Computed values

Formula, Space group, Method, Average volume per atom [Å³/atom]
EuGa2Te4, Cccm, r²SCAN+rVV10, 31.9
LiTcF6, Fm-3m, rSCAN, 14.1
Ba5Y8Ni4O21, I4/m, r²SCAN+U, 14.1
Tb2Nb3Ge4, Pnma, DFT-r2SCAN, 18.9